DFT results

When Ru$_{2}$Ca$_{3}$O$_{7}$ (Cmc2$_{1}$) is calculated with r2SCAN, with faces that a learned potential relaxed and DFT didn't, the formation energy of a 5 nm particle, from slabs that a learned potential relaxed and DFT didn't is -2.126 eV per atom.